With r2SCANh, we obtain for rhombohedral Li$_4$Ta$_7$PoO$_{22}$ in R$\bar{3}$, #148 a volume of the unit cell (hexagonal axes, Z = 6) of 2485 Å³.
With r2SCAN, we obtain for rhombohedral Sc$_6$IrO$_{12}$ in R$\bar{3}$, #148 a unit-cell volume (hexagonal axes) of 644.7 Å³, a number of atoms in the cell of 57 and a volume per atom of 11.31 Å³.